With r²SCAN, we obtain for CuAlOS [P2_1/c] a volume of the conventional unit cell of 246.4 Å³, a number of formula units Z of 4 and a volume per atom of 15.40 Å³.
Calculations on rock-salt sodium fluoride [Fm-3m] with PET-MAD-S 1.6 (machine-learned potential) yield a volume of the conventional unit cell (8 atoms) of 97.17 Å³ and a volume per atom of 12.15 Å³.
Calculations on HoB12 [Fm-3m] with PBEsol yield a volume of the conventional unit cell of 410.6 Å³ and a number of formula units Z of 4.
Calculations on LiScGeO4 [P4_122] with r²SCAN yield a volume of the conventional unit cell of 302.7 Å³ and a number of formula units Z of 4.
With LDA, we obtain for ZrSSe [P2_1/m] a volume of the conventional unit cell of 135.4 Å³ and a number of atoms in the cell of 6.
Calculations on Ru2NiAgAl6 [Amm2] with HSE06 yield a volume of the conventional unit cell (20 atoms) of 276.1 Å³.
Calculations on InGaPSb [Pmn21] with PBEsol yield a volume of the conventional unit cell (8 atoms) of 212.1 Å³.
Calculations on NiZr [I4/mmm] with PBEsol yield a volume of the conventional unit cell of 507.0 Å³ and a number of atoms in the cell of 32.
Calculations on Li4Ni3WO8 [R-3m] with PBE+U yield a volume of the conventional unit cell (hexagonal axes, Z = 3) of 453.6 Å³.
With r²SCAN, we obtain for V3Fe2Pt [P3m1] (remark: doubtful) a volume of the conventional unit cell of 80.85 Å³ and a number of atoms in the cell of 6.
With r2SCAN+rVV10, we obtain for ordered WSe0.5S1.5 [Pbcm] a volume of the conventional unit cell of 451.0 Å³, a number of atoms in the cell of 24 and a volume per atom of 18.79 Å³.
With EAM (force field), we obtain for Ti4Al5 [I4/mmm] a volume of the conventional unit cell of 312.5 Å³, a number of formula units Z of 2 and a volume per atom of 17.36 Å³.